Simulation summary

At the HSE06 hybrid DFT level, monoclinic Li3Sm2DyTe6 in #12 (remark: 4f levels left out) shows a calculated band gap of 1.42 eV.

At the HSE06 hybrid DFT level, orthorhombic Cs4AtCl3 in #65 shows a calculated band gap of 4.70 eV.

At the HSE06 hybrid DFT level, Na3Pb2PaTe6 in C2/m shows a calculated band gap of 1.78 eV.

At the HSE06+D3 level, orthorhombic Hg4TeS3 in #31 shows a calculated band gap of 0.34 eV.

At the r2SCAN+rVV10 level, tetragonal vanadium disulfide (VS2) in #119 shows a calculated band gap of 0.00 eV.

Experiment gives Al0.5In0.5N (alloy, wurtzite, P63mc) an optical gap of 2.56 eV (film, sputtered on sapphire, degenerate n-type 10^20-10^21 cm-3, Burstein-Moss shifted). At the r2SCAN-L level, orthorhombic InAlN2 in #26 ((010) in-plane biaxial strain of -0.8%) shows a calculated band gap of 1.53 eV.

At the r2SCAN+rVV10 level, triclinic C22H16N2O8 in #2 shows a calculated band gap of 2.40 eV.